Simulation summary

We ran r2SCAN+rVV10 on WOBr4 [I4] and found that its unit-cell volume (12 atoms) is 313.9 Å³.
When AlGaP2 [No. 115] is calculated with PBE, the unit-cell volume (4 atoms) is 83.44 Å³ and the volume per atom is 20.86 Å³.
When WTiSe3Te [No. 156] is calculated with PBE+D3(BJ), the unit-cell volume (Z = 1) is 128.4 Å³.
We ran r2SCAN+rVV10 on antiperovskite Mn3GaC (remark: doubtful) and found that its unit-cell volume (Z = 1) is 62.16 Å³ and its volume per atom is 12.43 Å³.
When tetragonal PbTiO3 is calculated with LDA, the unit-cell volume is 60.35 Å³ and the number of atoms in the cell is 5.
We ran r2SCAN+rVV10 on LiHg2AsI2 [No. 122] and found that its unit-cell volume (24 atoms) is 772.1 Å³.
We ran LDA on NbRh2Co [No. 123] and found that its unit-cell volume (4 atoms) is 52.68 Å³ and its volume per atom is 13.17 Å³.
We ran PET-OMAD-S+D3(BJ) (machine-learned potential) on Hg5SSe2Te2 [No. 160] and found that its unit-cell volume (hexagonal axes) is 878.3 Å³ and its number of formula units Z is 3.
When laurionite-type HPbOBr is calculated with PET-OMat-S (machine-learned potential), the unit-cell volume (16 atoms) is 320.7 Å³.
When Y4As3S [No. 65] is calculated with HSE06, the unit-cell volume (16 atoms) is 378.4 Å³.
We ran r2SCAN on Fe3Sn [No. 221] and found that its unit-cell volume (4 atoms) is 55.96 Å³ and its volume per atom is 13.99 Å³.
We ran r2SCAN on MgLaAg2Cu2 [No. 164] and found that its unit-cell volume (Z = 1) is 118.9 Å³.
When Zr2TiN3 [I4/mmm] is calculated with PBE, the unit-cell volume (12 atoms) is 136.3 Å³ and the volume per atom is 11.36 Å³.
When K2LiSb [R3m] is calculated with LDA, the unit-cell volume (hexagonal axes) is 362.8 Å³ and the number of atoms in the cell is 12.
We ran LDA on Sn2SiS3Se3 [P3m1] and found that its unit-cell volume is 197.7 Å³ and its number of atoms in the cell is 9.
We ran HSE06 on NaNbO2 [No. 187] and found that its unit-cell volume (Z = 1) is 44.15 Å³.
When MoWO5 [Cmmm] is calculated with PET-OMAD-S (machine-learned potential), the unit-cell volume is 489.8 Å³, the number of atoms in the cell is 28 and the volume per atom is 17.49 Å³.
When WSCl4 [No. 79] is calculated with PBE, the unit-cell volume (12 atoms) is 470.8 Å³.
We ran PBEsol on Mg4Zn4S5Se3 [No. 160] and found that its unit-cell volume (hexagonal axes, 48 atoms) is 1059 Å³.
We ran r2SCAN on TiVGeSi3 [No. 5] and found that its unit-cell volume is 164.1 Å³ and its number of formula units Z is 2.
When Si-XII is calculated with spline MEAM (force field) (remark: doubtful), the unit-cell volume (hexagonal axes) is 413.0 Å³ and the number of atoms in the cell is 24.
When Cs2KOsO6 [Fmm2] is calculated with HSE06, the unit-cell volume (Z = 4) is 762.8 Å³.
When Gd3Pd3Cd2Sn [Amm2] is calculated with HSE06, the unit-cell volume (Z = 2) is 401.0 Å³ and the volume per atom is 22.28 Å³.
When SrZrPd4Si4 [No. 99] is calculated with SevenNet-l3i5 (machine-learned potential), the unit-cell volume (10 atoms) is 176.1 Å³.
When Mn2Co4SbAs [No. 123] is calculated with r2SCAN, the unit-cell volume is 100.5 Å³ and the number of formula units Z is 1.
We ran PBEsol on Hf2Zr4CoSn2 [No. 38] and found that its unit-cell volume (Z = 2) is 369.1 Å³.
We ran HSEsol on Rb2TiTeS2 [No. 63] and found that its unit-cell volume (24 atoms) is 723.1 Å³.
We ran r2SCAN+rVV10 on ZnSn2SiO5 [No. 1] and found that its unit-cell volume (Z = 8) is 1079 Å³.
When Sr3PBr3 [No. 221] is calculated with PBEsol+D3(BJ)-ATM, the unit-cell volume (7 atoms) is 221.3 Å³.
We ran PET-OMAD-S (machine-learned potential) on TiTaAlC [P-6m2] and found that its unit-cell volume (Z = 2) is 110.6 Å³.
We ran PBEsol on Pb2SSe [No. 227] and found that its unit-cell volume is 1726 Å³, its number of formula units Z is 16 and its volume per atom is 26.96 Å³.
We ran r2SCAN+D3(BJ) on ScHfAu4 [No. 123] and found that its unit-cell volume is 108.0 Å³ and its number of formula units Z is 1.